| Compound | Symmetry | Functional | Energy of formation [eV per atom] |
|---|---|---|---|
| Y2PtTe | R3m | OFR2 | -1.4 |
| KAlSe2 | I-42d | LDA | -1.1 |
| lithium thioantimonate (Li3SbS4) | I4/mmm | WC | -0.8 |
| Pb3(B3O7)(NO3) | Pnma | HSE06 | -1.6 |